DFT results

glassy B$_{44}$N$_{41}$H$_{8}$C$_{7}$ (mass density 2.928 g cm⁻³)
functional: r2SCAN+rVV10
remark: a learned potential made the glass; the glass is under strong stress
p: 12.9 GPa

glassy Si$_{58}$H$_{42}$ (mass density 1.839 g cm⁻³)
functional: r2SCAN+rVV10
remark: a learned potential made the glass
p: 1.9 GPa

amorphous B52C48 at 2.981 g/cm³
functional: r2SCAN+rVV10
remark: a learned potential made the glass; the glass is under strong stress
p: 24.1 GPa